Simulation summary

At the r²SCAN level, SrNbF7 (P21/m) shows a volume of the conventional unit cell (Z = 2) of 235.4 Å³.

At the mBEEF level, Si6Ge5C (P31m) shows a volume of the unit cell (12 atoms) of 225.3 Å³ and a volume per atom of 18.78 Å³.

According to r²SCAN, AgHg4O4F (C2/c) has a unit cell volume of 652.0 Å³ and a number of formula units Z of 4.

At the r²SCAN+rVV10 level, KCl5 (Cm) shows a unit-cell volume of 350.5 Å³ and a number of atoms in the cell of 12.

According to r²SCAN, Y5Mg2Ni2 (Cmce) has a unit cell volume of 922.3 Å³ and a number of formula units Z of 4.

According to r²SCAN, GeSiS4 (I-4) has a cell volume (12 atoms) of 279.4 Å³ and a volume per atom of 23.28 Å³.

At the r²SCAN level, Cs3NbH8 (Cm) shows a volume of the unit cell of 442.1 Å³ and a number of formula units Z of 2.

According to r²SCAN+D3(BJ), BiF3 (Cmcm) has a unit cell volume (16 atoms) of 213.9 Å³ and a volume per atom of 13.37 Å³.

At the r²SCAN+D3(BJ) level, Nb2Mo3 (R-3m) shows a unit-cell volume (hexagonal axes, 15 atoms) of 243.9 Å³.

At the r²SCAN+rVV10 level, Tl2SrTe2 (R-3m) shows a volume of the unit cell (hexagonal axes) of 540.5 Å³ and a number of formula units Z of 3.

According to r²SCAN+rVV10, La6Bi3Sb2Te (C2/m) has a cell volume V of 849.4 Å³ and a number of formula units Z of 2.

According to LDA, InBPAs (P3m1) has a unit cell volume of 74.85 Å³, a number of formula units Z of 1 and a volume per atom of 18.71 Å³.